Computed values

## BaAu(11-20) surface (space group P-6m2)
PBE results
surface formation energy: 0.4 J/m^2

## Ta<sub>2</sub>V(001) surface (space group Fmmm), 13.3 Å thick
LDA results
remark: doubtful: it includes the strain energy of another functional's geometry
surface formation energy: 2.7 J/m^2

## Nb<sub>2</sub>Si(112) surface (space group I4/mcm)
r²SCAN results
surface formation energy: 2.4 J/m^2

## Au<sub>7</sub>Cd(10-10) surface (space group P-6m2)
r²SCAN results
surface formation energy: 0.8 J/m^2